First-principles data

UMo6S8 (R-3, #148) was studied in r2SCAN, where its occupied S 3p band centre relative to E_F equals -4.04 eV.

Th2CH (P3m1, #156) was studied in r2SCAN, where its occupied H 1s band centre relative to E_F equals -5.00 eV.

Within r²SCAN+rVV10, La6GeSb2Te3 (C2/m, #12) is found to have an occupied Ge 4p band centre relative to E_F of -1.38 eV, a Sb 5s orbital occupancy per atom of 1.5, an occupied Sb 5s band centre relative to E_F of -9.20 eV, a Sb 5p orbital occupancy per atom of 3.7, an occupied Sb 5p band centre relative to E_F of -2.33 eV and a Te 5s orbital occupancy per atom of 1.6.

Within r²SCAN+rVV10, Cu2ZnSnTe3Se (Cm) is found to have an occupied Se 4p band centre relative to E_F of -3.91 eV.

Within r²SCAN+U+rVV10, K3TlMn2Br9 (P-3m1, #164) is found to have an occupied Mn 3d band centre relative to E_F of -3.62 eV, a Br 4p orbital occupancy per atom of 5.6 and an occupied Br 4p band centre relative to E_F of -2.13 eV.

Within r2SCAN, Y2MnNi3As4 (P-4m2, #115) is found to have an occupied As 4s band centre relative to E_F of -12.13 eV, an As 4p orbital occupancy per atom of 3.8 and an occupied As 4p band centre relative to E_F of -4.55 eV.

RbK2PuI8 (P-1, #2) was studied in r²SCAN+U, where its occupied Pu 5f band centre relative to E_F equals -2.22 eV, its I 5p orbital occupancy per atom equals 5.3 and its occupied I 5p band centre relative to E_F equals -1.70 eV.

YTeSe (Immm, #71) was studied in r²SCAN+rVV10, where its occupied Se 4p band centre relative to E_F equals -2.02 eV.